When TaPd2Zn [P4/mmm, No. 123] is calculated with DFT (r2SCAN), the energy above the ground-state hull is 34 meV per atom, the energy of cohesion is 4.86 eV atom⁻¹, the total DOS at the Fermi energy is 0.46 per eV per atom, the band-structure Sommerfeld coefficient γ_band is 4.32 mJ/(mol K²), the ρ is 12.73 g cm⁻³ and the formation energy with SOC is -0.448 eV atom⁻¹.
We ran DFT (r2SCAN) on Sr2MnPd3Sb4 [P-4m2, No. 115] and found that its energy above the ground-state hull is 4 meV per atom, its energy of cohesion is 3.72 eV atom⁻¹, its total DOS at the Fermi energy is 0.31 per eV per atom, its band-structure Sommerfeld coefficient γ_band is 7.4 mJ/(mol K²), its ρ is 7.24 g cm⁻³ and its formation energy with SOC is -0.785 eV atom⁻¹.
When Pt5Ga2 [Pnma, No. 62] is calculated with DFT (r2SCAN), the energy above the ground-state hull is 20 meV per atom, the energy of cohesion is 5.37 eV atom⁻¹, the total DOS at the Fermi energy is 0.43 per eV per atom, the band-structure Sommerfeld coefficient γ_band is 7.00 mJ/(mol K²), the ρ is 17.65 g cm⁻³ and the formation energy with SOC is -0.467 eV atom⁻¹.
We ran PBEsol+DMFT on Fe2AlB2 [P4/mbm, No. 127] and found that its electronic heat capacity coefficient is 32.905 mJ/(mol K²).
When CuMoO3F2 [P21/m, No. 11] is calculated with DFT (r2SCAN), the Cv (T = 50 K) is 25.2 J/(mol K), the Cv (T = 100 K) is 61.6 J/(mol K), the Cv (T = 200 K) is 111.3 J/(mol K), the Cv (T = 298 K) is 135.1 J/(mol K), the Cv (T = 600 K) is 161.0 J/(mol K) and the Cv (T = 1000 K) is 169.4 J/(mol K).
When Ag2ZnAl [P4/mmm, No. 123] is calculated with DFT (r2SCAN), the energy above the ground-state hull is 28 meV per atom, the energy of cohesion is 2.72 eV atom⁻¹, the total DOS at the Fermi energy is 0.18 per eV per atom, the band-structure Sommerfeld coefficient γ_band is 1.64 mJ/(mol K²) and the ρ is 8.13 g cm⁻³.
When Pr5CuBi3 [P63/mcm, No. 193] is calculated with r²SCAN+rVV10, the energy above the ground-state hull is 18 meV per atom, the total DOS at the Fermi energy is 0.79 per eV per atom, the band-structure Sommerfeld coefficient γ_band is 16.74 mJ/(mol K²), the ρ is 8.71 g cm⁻³, the total magnetization excluding 4f moments is 0.83 μB per formula unit and the formation energy with SOC is -0.841 eV atom⁻¹.
We ran DFT (r2SCAN) on MoNi6Zn [Pmm2, No. 25] and found that its energy above the ground-state hull is 55 meV per atom, its energy of cohesion is 4.43 eV atom⁻¹, its total DOS at the Fermi energy is 0.74 per eV per atom, its band-structure Sommerfeld coefficient γ_band is 13.92 mJ/(mol K²) and its ρ is 9.46 g cm⁻³.
When the (110) surface of TiRuFeAl [F-43m] (4.2 Å film) is calculated with PBEsol+DMFT, the electronic heat capacity coefficient is 36.408 mJ/(mol K²).
We ran DFT (r2SCAN) on GaO [Immm, No. 71] and found that its Cv (T = 50 K) is 6.2 J/(mol K), its Cv (T = 100 K) is 17.0 J/(mol K), its Cv (T = 200 K) is 32.2 J/(mol K), its Cv (T = 298 K) is 39.8 J/(mol K), its Cv (T = 600 K) is 46.8 J/(mol K) and its Cv (T = 1000 K) is 48.8 J/(mol K).
When Pd3PtAs8 [R-3, No. 148] is calculated with PET-OMAD-S (machine-learned potential), the mean linear thermal expansivity at room temperature is 9.188 10⁻⁶/K, the heat-capacity-weighted average of the mode Grüneisen parameters at room temperature is 1.587, the isobaric heat capacity at room temperature is 283.1 J/(mol K) and the standard entropy at 298.15 K is 369.2 J/(mol K).
When Co5Ni [Pm, No. 6] is calculated with PBEsol+DMFT, the electronic heat capacity coefficient is 101.16 mJ/(mol K²).
We ran PBEsol+DMFT on Mn12Si5 [R32, No. 155] and found that its electronic heat capacity coefficient is 253.0 mJ/(mol K²).
When CuPt2Te4 [Cmmm] is calculated with r²SCAN+rVV10, the energy above the ground-state hull is 56 meV per atom, the energy of cohesion is 4.08 eV atom⁻¹, the total DOS at the Fermi energy is 0.28 per eV per atom, the band-structure Sommerfeld coefficient γ_band is 4.69 mJ/(mol K²), the ρ is 9.23 g cm⁻³ and the formation energy with SOC is -0.288 eV atom⁻¹.
When Hf2In3 [Fdd2, No. 43] is calculated with DFT (r2SCAN), the energy above the ground-state hull is 58 meV per atom, the energy of cohesion is 4.18 eV atom⁻¹, the total DOS at the Fermi energy is 0.41 per eV per atom, the band-structure Sommerfeld coefficient γ_band is 4.75 mJ/(mol K²), the ρ is 10.71 g cm⁻³ and the formation energy with SOC is -0.201 eV atom⁻¹.
We ran r²SCAN, harmonic on Ti2Si [P-62m, No. 189] and found that its upper-to-lower edge frequency ratio of the lowest phonon band gap (r2SCAN, 1 if no gap) is 1.13, its vibrational zero-point energy at the r²SCAN level is 49.5 meV per atom and its harmonic vibrational entropy at 298 K from r2SCAN is 66.0 J/(mol K).
When ZrHf4Co [P4/mmm] (+1.2% uniaxial strain along [001]) is calculated with PBEsol+DMFT, the electronic heat capacity coefficient is 17.700 mJ/(mol K²).
When Ni12AlAs3 [P4/mmm] is calculated with DFT (r2SCAN), the energy above the ground-state hull is 51 meV per atom, the energy of cohesion is 4.46 eV atom⁻¹, the total DOS at the Fermi energy is 0.61 per eV per atom, the band-structure Sommerfeld coefficient γ_band is 23.0 mJ/(mol K²) and the ρ is 8.93 g cm⁻³.
We ran r²SCAN, harmonic, at constant volume on Sr2Ge3O8 [C2/m, No. 12] and found that its harmonic vibrational heat capacity at 298 K calculated with r2SCAN is 242 J/(mol K).
When Cu2MgSiSe2S2 [C2, No. 5] is calculated with a learned potential, harmonic, at constant volume, without any electrons' part, on a structure that the potential relaxed and DFT didn't, the lattice specific heat Cv at 298 K (harmonic phonons, ML potential) is 177.6 J/(mol K).
We ran DFT (r2SCAN) on Zn4P6N12Se [I-43m, No. 217] and found that its Cv (T = 50 K) is 39 J/(mol K), its Cv (T = 100 K) is 124 J/(mol K), its Cv (T = 200 K) is 253 J/(mol K), its Cv (T = 298 K) is 345 J/(mol K), its Cv (T = 600 K) is 483 J/(mol K) and its Cv (T = 1000 K) is 536 J/(mol K).
We ran DFT (r2SCAN) on Y2ScRhGa3Sn2 [Amm2, No. 38] and found that its energy above the ground-state hull is 54 meV per atom, its energy of cohesion is 4.39 eV atom⁻¹, its total DOS at the Fermi energy is 0.37 per eV per atom, its band-structure Sommerfeld coefficient γ_band is 7.92 mJ/(mol K²), its ρ is 6.79 g cm⁻³ and its formation energy with SOC is -0.755 eV atom⁻¹.
When Ca2Ag3InGa4 [P-4m2, No. 115] is calculated with DFT (r2SCAN), the energy above the ground-state hull is 67 meV per atom, the energy of cohesion is 2.97 eV atom⁻¹, the total DOS at the Fermi energy is 0.40 per eV per atom, the band-structure Sommerfeld coefficient γ_band is 9.5 mJ/(mol K²) and the ρ is 6.28 g cm⁻³.
We ran DFT (r2SCAN) on Ag3S2 [Fdd2] and found that its energy above the ground-state hull is 69 meV per atom, its energy of cohesion is 2.95 eV atom⁻¹, its total DOS at the Fermi energy is 0.47 per eV per atom, its band-structure Sommerfeld coefficient γ_band is 5.60 mJ/(mol K²) and its ρ is 6.36 g cm⁻³.